Calculated properties

1. CuMnVSe4 [Imma, #74]: r2SCAN+rVV10 formation energy -0.73 eV/atom
2. amorphous ZrO2, Bi on Zr's site, mean over sites: HSE06 (remark: this method failed its lab check; a learned potential made the glass) effective correlation energy U (charge 0) -0.37 eV, effective correlation energy U (charge -1) 3.20 eV
3. a-Te–O (33.3 at.% Te and 66.7 at.% O), holes trapped by the film itself, mean over sites: r2SCAN (remark: the same calculation in HSE06 failed its lab check; a learned potential made the glass) transition level above valence band (+2/+1) 1.02 eV, transition level above valence band (+1/0) 0.32 eV, transition level above valence band (+2/0) 0.67 eV
4. Th3Tl5 [Cmcm, #63]: r2SCAN+rVV10 shear modulus 32 GPa, Young's modulus 84 GPa